{"formula": "Pt2CaGe2", "sg": "P4/nmm", "xc": "r2SCAN", "remark": "elastically unstable", "density [g/cm³]": 10.2}
{"formula": "ZnHgBe2Te4", "sg": "Pmm2", "xc": "r2SCAN", "remark": "without LO-TO splitting", "highest zone-center phonon frequency [cm-1]": 446}
{"formula": "Cu2HfP2", "sg": "P-3m1", "xc": "r2SCAN", "bulk modulus [GPa]": 142}
{"formula": "MgCd5S4Se2", "sg": "Cm", "xc": "evGW0@PBEsol", "calculated band gap [eV]": 2.15}